Calculated properties

At the PET-OMat-S (machine-learned potential) level, Mg6STe5 (C2/m) shows a unit cell volume (Z = 2) of 604.3 Å³ and a volume per atom of 25.18 Å³.
According to DFT (r2SCAN), AgInSnSe2S2 (Imma) has a unit-cell volume of 679.6 Å³, a number of formula units Z of 4 and a volume per atom of 24.27 Å³.
According to hybrid DFT (HSE06), La2LiAuIn4 (Amm2) has a cell volume of 399.4 Å³, a number of formula units Z of 2 and a volume per atom of 24.96 Å³.
According to r²SCAN+rVV10, V3Mo3Ge2 (R32) has a volume of the unit cell (hexagonal axes, 24 atoms) of 335.3 Å³ and a volume per atom of 13.97 Å³.
According to PET-OMat-S (machine-learned potential), NbNi2 (I4/mmm) has a unit cell volume of 79.89 Å³ and a number of formula units Z of 2.
According to SevenNet-0 (machine-learned potential), SnSiO4 (C2) has a unit-cell volume of 442.5 Å³ and a number of atoms in the cell of 24.
At the DFT (r2SCAN) level, UNi2Ge2 (I4/mmm) shows a unit-cell volume (Z = 2) of 161.4 Å³.
At the DFT-PBEsol level, Sr2AgPdNi4Au4 (C2) shows a volume of the unit cell of 423.9 Å³ and a number of atoms in the cell of 24.
According to DFT (r2SCAN), Tl7Fe2O2Cl8 (I4/mmm) has a cell volume of 954.9 Å³, a number of atoms in the cell of 38 and a volume per atom of 25.13 Å³.
At the MACE-MPA-0 (machine-learned potential) level, SrPbNb2O6 (I-42m) shows a unit cell volume of 274.3 Å³ and a number of formula units Z of 2.
According to DFT (r2SCAN), Sr4Mo4O11 (Pba2) has a unit-cell volume of 1146 Å³ and a number of atoms in the cell of 76.
At the PET-OMAD-S (machine-learned potential) level, KTlSe3 (Cmc21) shows a unit cell volume (20 atoms) of 560.1 Å³.
According to WC, LiAgC2 (P-6m2) has a volume of the unit cell of 63.87 Å³ and a number of formula units Z of 1.
According to revTPSS, NbRe2 (I4/mmm) has a unit-cell volume (Z = 2) of 93.81 Å³.
At the DFT (r2SCAN) level, Pt5Ag3 (Amm2) shows a unit cell volume of 254.0 Å³ and a number of formula units Z of 2.
At the r²SCAN+SOC level, ZrNiSi2 (P4/nmm) shows a cell volume V of 121.5 Å³ and a number of atoms in the cell of 8.
According to DFT (r2SCAN), BaAl2Ge (C2/m) has a volume of the unit cell (Z = 40) of 4101 Å³ and a volume per atom of 25.63 Å³.
At the DFT (r2SCAN) level, Li2MgGa4 (P6_3/mmc) shows a unit-cell volume of 228.6 Å³ and a number of formula units Z of 2.
At the r²SCAN+D3 level, GdRh2Si2 (I4/mmm) shows a unit cell volume (Z = 2) of 161.7 Å³.
At the MACE-MPA-0 (machine-learned potential) level, TaV3Mn2Os2 (I4mm) shows a volume of the conventional unit cell (16 atoms) of 215.9 Å³.
At the DFT (r2SCAN) level, VTaP2 (Imm2) shows a volume of the unit cell of 116.2 Å³ and a number of formula units Z of 2.
According to hybrid DFT (HSE06), Nb3B4 (Immm) has a unit-cell volume of 144.5 Å³, a number of formula units Z of 2 and a volume per atom of 10.32 Å³.
At the DFT (r2SCAN) level, NiSiN2 (P4_2/mmc) shows a conventional cell volume (8 atoms) of 75.60 Å³.
At the DFT (r2SCAN) level, MoCo4Al5 (P4/mmm) shows a unit cell volume (10 atoms) of 119.9 Å³.
At the DFT (LDA) level, Pt3S3TeSe2 (Cm) shows a volume of the conventional unit cell (Z = 2) of 354.9 Å³.
At the DFT (r2SCAN) level, CaCoO3 (Cmcm) shows a unit-cell volume (Z = 4) of 197.8 Å³ and a volume per atom of 9.890 Å³.
According to BLYP, hexagonal Laves phase zirconium dialuminide has a volume of the unit cell (12 atoms) of 219.0 Å³.
At the DFT (r2SCAN) level, Ag2TlFeS4 (I-4) shows a cell volume V (16 atoms) of 372.5 Å³ and a volume per atom of 23.28 Å³.
At the hybrid DFT (HSE06) level, InAg (Pmma) shows a cell volume V of 82.73 Å³ and a number of atoms in the cell of 4.
At the DFT-PBE level, Ta3IrB6 (Amm2) shows a volume of the conventional unit cell (Z = 2) of 197.8 Å³.
According to PET-OMat-S+D3(BJ) (machine-learned potential), Li2TaNbO6 (R3) has a unit cell volume (hexagonal axes) of 318.9 Å³ and a number of formula units Z of 3.
According to DFT-PBE, Na2Ge2AsP (R3m) has a volume of the unit cell (hexagonal axes) of 423.4 Å³, a number of formula units Z of 3 and a volume per atom of 23.52 Å³.